At the r2SCAN+rVV10 with independent particles and G0W0's gap level, AsNaTe₂ (R-3m, No. 166) (remark: on G0W0's gap) shows a photovoltaic efficiency limit for an absorber thickness of 500 nm of 23.9 % and an abs. coeff. (1064 nm) of 0.00 per μm.